formula  symmetry  method  shear modulus G [GPa]  Young's modulus E [GPa]
ZnBaSbH  P4/nmm  r²SCAN+rVV10  16  42